Simulation summary

Y3Ag2Ga3 (Cmcm)
functional: DFT-r2SCAN
mean Bader basin volume (Y): 17.1 Å³
mean Bader basin volume (Ag): 24.8 Å³
mean Bader basin volume (Ga): 24.3 Å³

monoclinic Ca₂Ge₃O₈ (C2/m), germanium self-interstitial
functional: r2SCAN with HSE06 band edges
remark: further charges may be stable
unpaired electrons (charge +4): 0.00
unpaired electrons (charge +2): 0.00
unpaired electrons (charge +1): 1
unpaired electrons (charge -2): 0.00

Hg2Cd3SeS4 (I-4m2)
functional: r2SCAN+rVV10 shifted to the HSE06 gap
refractive index at 589 nm (across c): 2.61
refractive index at 589 nm (along c): 2.73

hexagonal Al₅Mg₃Sr₄ (P6₃/mmc)
functional: DFT-r2SCAN
resistivity times mean free path along worst axis: 44.8 ×10⁻¹⁶ Ω m²

rhombohedral Ga₁₂Mg₆Rh (R-3)
functional: DFT-r2SCAN
mean Bader charge (Mg): 1.56 e
mean Bader charge (Rh): -1.42 e
mean Bader charge (Ga): -0.66 e

alpha-Cu₃O₈V₂ (P-1)
functional: DFT-r2SCAN
energy above hull: 7 meV/atom
density: 4.50 g/cm³
measured: density = 4.5 g/cm³ (mcbirneyite, calculated from X-ray cell)

hexagonal BaPdSb (P6₃/mmc)
functional: r2SCAN+rVV10
width of hyperbolic range: 0.41 eV
mean interband ε2 from 800 to 2500 nm: 11

orthorhombic RhYZr₂ (Immm)
functional: DFT-r2SCAN
permittivity at 633 nm (ε1): -3.9
permittivity at 633 nm (ε2): 21

tetragonal AgGaMg₂Te₄ (I-42m), substitutional silicon on the gallium site
functional: r2SCAN+rVV10 with HSE06 band edges
zero phonon line (hole capture at charge 0): 1.58 eV
relaxation energy (hole capture at charge 0): 0.30 eV
mean phonon energy (hole capture at charge 0): 20 meV
lower bound on the Huang Rhys factor (hole capture at charge 0): 14.9
classical barrier to nonradiative capture (hole capture at charge 0): 1.35 eV
emission peak if radiative (hole capture at charge 0): 1.28 eV

tetragonal SbTaY (P4/nmm)
functional: PET-MAD-S 1.6 (machine-learned potential)
energy of formation: -0.6 eV per atom

orthorhombic Ag₅PdY₆ (Cmmm)
functional: DFT-r2SCAN
elastic constant (C11): 117 GPa
elastic constant (C12): 52.8 GPa
elastic constant (C13): 58.1 GPa
elastic constant (C22): 117 GPa
elastic constant (C23): 58.8 GPa
elastic constant (C33): 110 GPa

orthorhombic GaO₃V (Pnma)
functional: r2SCAN+U
volume: 10 Å³ per atom

trigonal As₂MnO₆ (P-31m), at a temperature of 300 K
functional: r2SCAN+U
frequency below which heat is carried in 100 nm grains (50%): 119 cm-1
frequency below which heat is carried in 100 nm grains (90%): 392 cm-1

monoclinic LiO₆Si₂Ti (C2/c)
functional: r2SCAN+U
energy above hull: 0.0 meV/atom
density: 3.21 g/cm³

Sr2Pt4Ge3Sb (P-4m2)
functional: DFT-r2SCAN
interband ε2 (0.5 eV): 44
interband ε2 (0.75 eV): 36
interband ε2 (1 eV): 34
interband ε2 (1.25 eV): 29
interband ε2 (1.5 eV): 21
interband ε2 (2 eV): 14

Zn3BeO4 (Pmn21), holes
functional: r2SCAN+SOC
highest power factor over relaxation time (300 K): 12 ×10¹⁰ W/(m K² s)
highest power factor over relaxation time (600 K): 32 ×10¹⁰ W/(m K² s)
highest power factor over relaxation time (900 K): 48 ×10¹⁰ W/(m K² s)